DFT results

LiCu6In in P-6m2 / PET-OMAD-S (machine-learned potential) / volume of the conventional unit cell: 101.9 Å³ / number of atoms in the cell: 8
Ga2SbAs in Pmn21 / DFT-PBEsol / volume of the unit cell (8 atoms): 204.5 Å³
lanthanum aluminium oxide in P21/m / MACE-MPA-0 (machine-learned potential) / cell volume (Z = 2): 143.7 Å³ / volume per atom: 14.37 Å³
tungsten(IV) sulfide in P-3m1 / PBE+D3(BJ) / unit cell volume (3 atoms): 51.84 Å³
Cd2GeI6 in R-3m / r²SCAN+rVV10 / unit cell volume (hexagonal axes): 967.4 Å³ / number of atoms in the cell: 27
LiPa2Os4Sn in P4/mmm / DFT (r2SCAN) / cell volume V: 144.2 Å³ / number of formula units Z: 1 / volume per atom: 18.03 Å³
TaTe4Cl in C2/c / PET-OMAD-S+D3(BJ) (machine-learned potential) / unit cell volume (Z = 4): 621.5 Å³
TiVW in I4mm / r²SCAN+rVV10 / unit cell volume: 90.94 Å³ / number of atoms in the cell: 6 / volume per atom: 15.16 Å³
Ta2VC3 in Immm / SevenNet-0 (machine-learned potential) / unit cell volume: 127.1 Å³ / number of formula units Z: 2 / volume per atom: 10.59 Å³
monoclinic KO3Cl / MACE-MPA-0 (machine-learned potential) / cell volume V (Z = 2): 191.4 Å³
YZn in R-3m / optB88-vdW / unit cell volume (hexagonal axes, Z = 3): 134.5 Å³
CdZnSnSb2Se in P3m1 / r²SCAN+rVV10 / conventional cell volume: 181.3 Å³ / number of atoms in the cell: 6
Li8TiO6 in P63cm / DFT (r2SCAN) / unit-cell volume (30 atoms): 283.2 Å³ / volume per atom: 9.440 Å³
LiCa4FePd10O16 in I-42m / DFT (r2SCAN) / unit cell volume: 752.0 Å³ / number of formula units Z: 2
Rb2BiOF5 in I4mm / PBE0 / volume of the conventional unit cell (18 atoms): 384.1 Å³
wurtzite tin monocarbide in P63mc / revTPSS / unit cell volume (Z = 2): 64.74 Å³
W2Al in P42/mnm / DFT (r2SCAN) / cell volume V (Z = 10): 454.8 Å³
ScCu3In2O6 in C2/m / MACE-MPA-0 (machine-learned potential) / unit cell volume (Z = 2): 336.8 Å³ / volume per atom: 14.03 Å³
LiCaGaN2 in P21/c / DFT-PBEsol / cell volume (Z = 4): 231.6 Å³
Ca5SiSb2 in R-3m / DFT (r2SCAN) / cell volume V (hexagonal axes, Z = 3): 787.7 Å³
MnNi6Zn in P-6m2 / DFT-PBEsol / unit-cell volume: 86.87 Å³ / number of atoms in the cell: 8
CaEu in P-6m2 / MACE-MPA-0 (machine-learned potential) / unit-cell volume: 85.65 Å³ / number of formula units Z: 1 / volume per atom: 42.82 Å³
HfVNiSi4 in Cmcm / DFT-PBE / volume of the unit cell: 398.2 Å³ / number of formula units Z: 4 / volume per atom: 14.22 Å³
In6P3Sb2As in C2/m / GAM / unit-cell volume: 615.8 Å³ / number of atoms in the cell: 24